First-principles data

We ran r2SCAN+rVV10 on Bi6MnTe10 [R-3m] and found that its E_hull is 4 meV/atom, its cohesive energy is 2.87 eV atom⁻¹, its ρ is 7.49 g/cm^3 and its E_form (SOC) is -0.229 eV atom⁻¹.
We ran r2SCAN+SOC on YSc3Ga2N6 [P2/m, no. 10] and found that its effective mass of electrons is 0.26 m₀.
We ran r2SCAN with HSE06 band edges on a N interstitial (N_{i}) in GaAl7N8 [Cm, no. 8] and found that its (1-/0) CTL above the VBM is 2.74 eV, its (1-/0) CTL below the CBM is 2.49 eV, its (3-/1-) CTL above the VBM is 5.08 eV and its (3-/1-) CTL below the CBM is 0.15 eV.
When Mn4FeIr3 [I4/mmm, no. 139] is calculated with MACE-MPA-0 (machine-learned potential), the enthalpy of formation is -0.13 eV atom⁻¹.
We ran r²SCAN on Sc3Hf2 [C2/c, no. 15] and found that its bulk resistivity times mean free path along the axis where the product is largest is 22.1 ×10⁻¹⁶ Ω m² and its spin polarization of the current is -2 %.
When Zr6In2N [Fm-3m] is calculated with r²SCAN, the Im ε_inter at ħω = 0.5 eV is 67, the Im ε_inter at ħω = 0.75 eV is 69, the Im ε_inter at ħω = 1 eV is 30, the Im ε_inter at ħω = 1.25 eV is 32, the Im ε_inter at ħω = 1.5 eV is 16 and the Im ε_inter at ħω = 2 eV is 16.
We ran r²SCAN on the (101) MnSi2 surface [I4/mmm, no. 139] and found that its E_vac − EF is 4.95 eV.
We ran r2SCAN+U on MnFeGa2Rh4O12 [Pmm2, no. 25] and found that its ρ is 6.69 g/cm^3.
When Au3SbS3 [R3c, no. 161] is calculated with r2SCAN+SOC, the ratio of a-axis electrical conductivity to relaxation time at 900 K without doping is 0.0011 ×10¹⁸ per Ω m s and the intrinsic σ/τ along c at 900 K is 0.0013 ×10¹⁸ per Ω m s.
When Pd2AgSi4 [R-3m, no. 166] is calculated with r²SCAN, the ρ is 6.18 g/cm^3.
When Zr4AlC2Se [P-6m2, no. 187] is calculated with r²SCAN, the K0 is 142 GPa.
When Y3ScZn2 [P4/mmm, no. 123] is calculated with r²SCAN, the absorption cross section per particle volume (C_abs/V) for a small sphere immersed in water, 400 to 700 nm is 18 μm²/μm³ and the absorption cross section per particle volume (C_abs/V) for a small sphere immersed in water, 700 to 1350 nm is 7.1 μm²/μm³.
When electrons in CsLi2(OH)3 [P21/m] is calculated with HSE06+SOC, the Seebeck coefficient at 900 K and a carrier concentration of 1e+18 cm⁻³ is -549 μV/K, the Seebeck coefficient at 900 K and a carrier concentration of 1e+19 cm⁻³ is -352 μV/K and the Seebeck coefficient at 900 K and a carrier concentration of 1e+20 cm⁻³ is -168 μV/K.
We ran r2SCAN with HSE06 band edges on a Li substitutional on Zn (Li_{Zn}) in Zn2Ge2As3P [C2, no. 5] (growth conditions giving the lowest defect formation energy) and found that its defect formation energy at the valence band maximum (q = 0) is 0.88 eV and its defect formation energy at the valence band maximum (q = -1) is 0.89 eV.
When TlAlS2 [C2/c, no. 15] is calculated with r2SCAN+rVV10, the hole effective mass mh* at 3° from the (001) normal is 0.27 m₀ and the hole mass transverse to that direction is 0.97 m₀.
We ran r2SCAN+rVV10 on SnWO4(010) on CaNb2O4(010) and found that its interfacial work of separation is 1.89 J m⁻², its shortest film–substrate distance is 2.19 Å and its dipole-induced potential shift at the interface is 1.49 eV.
When CoCu2Al8 [C2/m] is calculated with PBEsol, the K0 is 104 GPa.
When MgAl2Si2 [P-3m1] is calculated with HSE06 (remark: doubtful: it includes the strain energy of another functional's geometry), the enthalpy of formation is -0.02 eV atom⁻¹.
We ran r²SCAN on the (10-10) surface of Zr2N2S [P63/mmc] and found that its γ_surf is 1.25 J m⁻².
When Rb2KNa3F6 [C2, no. 5] is calculated with r²SCAN (remark: doubtful), the hole effective mass mh* harmonically averaged over directions is 3.660 m₀.
When a Cu interstitial (Cu_{i}) in α-Li2O is calculated with r2SCAN with HSE06 band edges, the number of unpaired electrons (q = +2) is 1, the number of unpaired electrons (q = +1) is 0.00, the number of unpaired electrons (q = 0) is 1 and the number of unpaired electrons (q = -1) is 0.00.
When SrCoF6 [R-3m] (+2.25% uniaxial strain along [1-100], other dimensions held) is calculated with PBEsol (remark: doubtful), the lowest optical phonon frequency at Γ (imaginary shown as negative) is 20.35 cm^-1.
When Hf3C2Sb [P6_3/mmc, no. 194] is calculated with r²SCAN, the density of states within about 0.4 eV of the Fermi energy is 0.327 states/eV per atom.
When CaMgO2 [Pmmn, no. 59] is calculated with r²SCAN, the electric field gradient Vzz at Ca is 2.32 ×10²¹ V/m², the asymmetry parameter of the electric field gradient at Ca is 0.37, the size of the Ca NMR quadrupolar coupling CQ is 2.29 MHz, the highest-frequency Ca NQR line is 0.483 MHz, the electric field gradient Vzz at Mg is 1.56 ×10²¹ V/m² and the asymmetry parameter of the electric field gradient at Mg is 0.49.
When TiTa3O6 [R-3, no. 148] is calculated with r2SCAN+U+rVV10, the ρ is 8.82 g/cm^3 and the E_hull (compound itself excluded from the hull) is 26 meV/atom.
When MgTe (P63mc) is measured, the band gap is 3.49 eV (β, wurtzite, direct). We ran GW (G0W0@r2SCAN) on wurtzite MgTe [P6_3mc, no. 186] and found that its computed Eg is 3.97 eV.
When CrZn2Ga [P4/mmm, no. 123] is calculated with r²SCAN, the Cr 3d electron count per atom (filled states) is 5.3, the centre of gravity of the occupied Cr 3d states with respect to the Fermi energy is -2.23 eV, the Zn 3d electron count per atom (filled states) is 9.9, the centre of gravity of the occupied Zn 3d states with respect to the Fermi energy is -7.90 eV, the Ga 4s electron count per atom (filled states) is 1.4 and the centre of gravity of the occupied Ga 4s states with respect to the Fermi energy is -7.20 eV.
When Ag3AuHg2O8 [P-1] (+2% uniaxial strain along [100]) is calculated with SevenNet-0 (machine-learned potential), the volume is 13.9 Å³/atom.
When the 99Ru Mössbauer spectrum of CrRuRhGa [F-43m] is calculated with r²SCAN, the Ru Mössbauer isomer shift with respect to ruthenium metal is -0.40 mm/s, the quadrupole coupling eQV_zz at the Ru site is -0.03 mm/s, the electric field gradient Vzz at Ru is -0.42 ×10²¹ V/m² and the asymmetry parameter of the electric field gradient at Ru is 0.08.
We ran r²SCAN on Ho2CuGe6 [Amm2, no. 38] and found that its reflectance at a wavelength of 450 nm is 60 %, its reflectance at a wavelength of 550 nm is 63 %, its reflectance at a wavelength of 633 nm is 63 % and its reflectance at a wavelength of 650 nm is 64 %.
We ran r²SCAN on KSmP4O12 [C2/c, no. 15] and found that its ΔE(VB1–VB2) is 0.03 eV.
We ran HSE06 on Ba3AlN3 [P6_3/m, no. 176] and found that its computed Eg is 1.09 eV.